{"formula": "BiTeF", "sg": "P3m1, #156", "xc": "HSE06+D3", "remark": "without LO-TO splitting", "highest-frequency Γ mode without LO–TO splitting [cm⁻¹]": 173}